First-principles data

r2SCAN predicts that Ag2Ga4Al [R-3m] has an interband imaginary permittivity ε″ at 3 eV of 10 and an interband imaginary permittivity ε″ at 5 eV of 1.9.
r2SCAN gives Sr3Pt3Zn [Cmcm] an interband imaginary permittivity ε″ at 0.5 eV of 47, an interband imaginary permittivity ε″ at 0.75 eV of 38, an interband imaginary permittivity ε″ at 1 eV of 29, an interband imaginary permittivity ε″ at 1.25 eV of 18, an interband imaginary permittivity ε″ at 1.5 eV of 13 and an interband imaginary permittivity ε″ at 2 eV of 10.
r2SCAN gives Mg4Ag5In [P4/mmm] an interband imaginary permittivity ε″ at 3 eV of 5.8 and an interband imaginary permittivity ε″ at 5 eV of 2.2.
r2SCAN gives Pr4Pd10In21 [C2/m] an interband imaginary permittivity ε″ at 0.5 eV of 78, an interband imaginary permittivity ε″ at 0.75 eV of 51, an interband imaginary permittivity ε″ at 1 eV of 38, an interband imaginary permittivity ε″ at 1.25 eV of 32, an interband imaginary permittivity ε″ at 1.5 eV of 29 and an interband imaginary permittivity ε″ at 2 eV of 24.
r2SCAN predicts that Mg3Pt4Ge4 [Immm] has an interband imaginary permittivity ε″ at 3 eV of 11 and an interband imaginary permittivity ε″ at 5 eV of 7.2.
r2SCAN gives Pt2Ag5 [C2/m] an interband imaginary permittivity ε″ at 0.5 eV of 82, an interband imaginary permittivity ε″ at 0.75 eV of 44, an interband imaginary permittivity ε″ at 1 eV of 29, an interband imaginary permittivity ε″ at 1.25 eV of 22, an interband imaginary permittivity ε″ at 1.5 eV of 22 and an interband imaginary permittivity ε″ at 2 eV of 14.
r2SCAN+rVV10 gives La8Ir3PtTe4 [R-3m] an interband imaginary permittivity ε″ at 0.5 eV of 8.2, an interband imaginary permittivity ε″ at 0.75 eV of 8.6, an interband imaginary permittivity ε″ at 1 eV of 8.4, an interband imaginary permittivity ε″ at 1.25 eV of 8.9, an interband imaginary permittivity ε″ at 1.5 eV of 6.5 and an interband imaginary permittivity ε″ at 2 eV of 5.8.
r2SCAN predicts that ordered Mg2.5Zn0.5Pd2 [P4/mmm] has an interband imaginary permittivity ε″ at 3 eV of 5.8 and an interband imaginary permittivity ε″ at 5 eV of 3.6.